Calculated properties

Calculations on Zr₂TaTe₆ (C2/m, monoclinic) with rev-vdW-DF2 yield an enthalpy of formation of -0.69 eV per atom.